At the PET-MAD-S 1.6 (machine-learned potential) level, LaLiCs2Cl6 in No. 123 shows a unit cell volume (Z = 1) of 315.0 Å³.